Simulation summary

Q: What does r²SCAN+rVV10 with HSE06 band edges give for YNbO4(22-1) with a La3TaO7(110) overlayer?
A: The VBM of La3TaO7 relative to YNbO4 is 1.31 eV and the CBM of La3TaO7 relative to YNbO4 is 1.05 eV.

Q: What does r²SCAN+rVV10 with HSE06 band edges give for I4/mmm SrO2(001) on P41212 TeO2(100)?
A: The VBM of SrO2 relative to TeO2 is 1.09 eV and the CBM of SrO2 relative to TeO2 is 1.67 eV.

Q: What does r²SCAN+rVV10 with HSE06 band edges give for monoclinic Al2O3(100) with a Ga2AsP(100) [zincblende (110)] overlayer?
A: The VBM of Ga2AsP relative to Al2O3 is 2.78 eV and the CBM of Ga2AsP relative to Al2O3 is -2.10 eV.

Q: What does r²SCAN+rVV10 with HSE06 band edges give for BaGeO3(001) with a tetragonal GeO2(100) overlayer?
A: The VBM of GeO2 relative to BaGeO3 is 0.70 eV and the CBM of GeO2 relative to BaGeO3 is -1.05 eV.

Q: What does r²SCAN+rVV10 with HSE06 band edges give for TiO2(100) [P4_2/mnm] with a cubic GeTe(100) overlayer?
A: The VBM of GeTe relative to TiO2 is 3.14 eV and the CBM of GeTe relative to TiO2 is 0.0514 eV.

Task: estimate the r²SCAN+rVV10 with HSE06 band edges result for ScAuSn(110) with a KErS2(10-11) overlayer (remark: 4f levels left out).
Answer: VBM of KErS2 relative to ScAuSn -2.76 eV and CBM of KErS2 relative to ScAuSn 0.28 eV

Task: estimate the r²SCAN+rVV10 with HSE06 band edges result for SiGe(110) with a BaMg2P2(0001) overlayer, fit 2.
Answer: VBM of BaMg2P2 relative to SiGe -0.978 eV and CBM of BaMg2P2 relative to SiGe -0.229 eV

Task: estimate the r²SCAN+rVV10 with HSE06 band edges result for Zr3N4(100) with a BP(110) overlayer.
Answer: VBM of BP relative to Zr3N4 0.59 eV and CBM of BP relative to Zr3N4 0.59 eV